DFT results

alpha-quartz GeO2 in P3221, (0001) surface, 7.5 Å film; PBE+D3(BJ); surface electron affinity 5.0 eV
zinc-blende aluminum phosphide in #216, (110) surface, 9.6 Å film; DFT-PBE; surface electron affinity 4.7 eV
BiSbTe$_{3}$ in #160, nanosheet, 3 layers; r2SCAN+rVV10 (remark: doubtful); surface electron affinity 4.5 eV
rock-salt cesium chloride in #225, (110) surface, 12.5 Å film; HSE06+D3(BJ); surface electron affinity 1.1 eV
gallium(II) sulfide (GaS) in #166, nanosheet, 2 layers; revPBE+D3(BJ); surface electron affinity 3.7 eV
SnBiSbTe$_{4}$ in #160, nanosheet, 2 layers; rVV10 (remark: doubtful); surface electron affinity 4.6 eV
Ti2Pt2GeSi in R3m, (11-20) surface, 10.4 Å film; optB86b-vdW; surface electron affinity 4.3 eV
tungsten disulfide (WS$_{2}$), nanosheet; DFT (LDA); electron affinity 4.0 eV
germanium (Ge), (111) surface, 13.3 Å film, hydrogen-capped; DFT-HSE06; surface electron affinity 3.9 eV
layered hexagonal aluminum nitride, (11$\bar{2}$0) surface, 9.9 Å film; DFT-PBE; surface electron affinity 2.6 eV; vs expt.: AlN (wurtzite, P63mc): surface electron affinity = 1.9 eV (298 K)
HfS2, sheet; DFT-PBE; electron affinity 5.1 eV
Sn3S5Se in R3, sheet, 3 layers; DFT-PBE (remark: doubtful); surface electron affinity 5.4 eV
GaAl2P2N in Imm2, (100) surface, 9.0 Å film; DFT-PBEsol; surface electron affinity 4.4 eV
wurtzite aluminum arsenide in #186, (11$\bar{2}$0) surface, 10.0 Å film; RPBE+D3; surface electron affinity 3.8 eV; vs expt.: AlAs (F-43m): surface electron affinity = 3.5 eV (approximate value)
In$_{4}$Ga$_{2}$TeSe$_{5}$ in #8, nanosheet, 1 layer; r2SCAN+D3(BJ); surface electron affinity 4.2 eV
anatase hafnium oxide in #141, (001) surface, 7.9 Å film; DFT-HSE06; surface electron affinity 1.7 eV; vs expt.: HfO2 (phase not stated): surface electron affinity = 2.7 eV